Computed values

Within r2SCAN+DMFT at 600 K with no U on the anions, Sr7Ru3O13 in P4/mmm (double counting: following, bands: r2scan, kelvin: 600, wavelength: 633) is found to have an energy gap of the paramagnetic phase in the DMFT optical-response calculation of 0.0 eV, a 633 nm optical reflectivity within DMFT of 12 % and a light transmittance τ$_{v}$ (10 nm film, DMFT) of 82 %.

Within r2SCAN+DMFT at 600 K with no U on the anions, Sr5Ru2O9 in I4/mmm (double counting: following, bands: r2scan, kelvin: 600, wavelength: 633) is found to have an energy gap of the paramagnetic phase in the DMFT optical-response calculation of 0.0 eV, a 633 nm optical reflectivity within DMFT of 11 %, an optical absorption coefficient α at λ = 633 nm (DMFT) of 5.7 per μm, a DMFT optical spectral weight below 0.5 eV relative to band theory of 78 %, an α$_{sol}$ (flat metal surface, DMFT) of 71 % and a light transmittance τ$_{v}$ (10 nm film, DMFT) of 84 %.